DFT results

[Boltzmann equation in the hybrid HSE06] La2InTe (Cmcm) (remark: without scattering by electrons; metallic, and in good metals electrons carry most of the heat; the lattice part leaves out scattering by electrons, so may be too high): max/min LTC anisotropy at room temperature (DFT-HSE06 + BTE) = 3.00, lattice thermal conductivity along the least conductive direction at room temperature (BTE, HSE06) = 2.95 W m⁻¹ K⁻¹, orientation-averaged phonon thermal conductivity at room temperature calculated with the HSE06 hybrid functional = 6.72 W m⁻¹ K⁻¹